First-principles data

γ′-Cu₃Al(100)/trigonal SiO₂(01-11) interface by r2SCAN+rVV10 (remark: this method failed a lab check: work of separation) → work of separation 1.00 J m⁻²
cubic CuBr(110)/tetragonal Ga₂Te₅(121) interface, coincidence cell 3 by r2SCAN+rVV10 → work of separation 0.291 J m⁻², d_min (film–substrate) 2.50 Å, interface dipole 0.317 eV
interface between AgMg(110) and Zr-terminated Zr₂SnC(0001) (211 MAX type) by r2SCAN+rVV10 → work of separation 2.75 J m⁻², metal–substrate work of adhesion W_a (not exceeding 2σ_metal) 2.18 J m⁻², angle of contact 0 degrees, interface distance d_int 2.56 Å
interface between Ni(001) and MgAl₂O₄(001) (spinel type) by r2SCAN+rVV10 (remark: this method failed a lab check: a work of adhesion's change between two substrates) → work of separation 1.16 J m⁻², metal–substrate work of adhesion W_a (not exceeding 2σ_metal) 1.16 J m⁻², angle of contact 127 degrees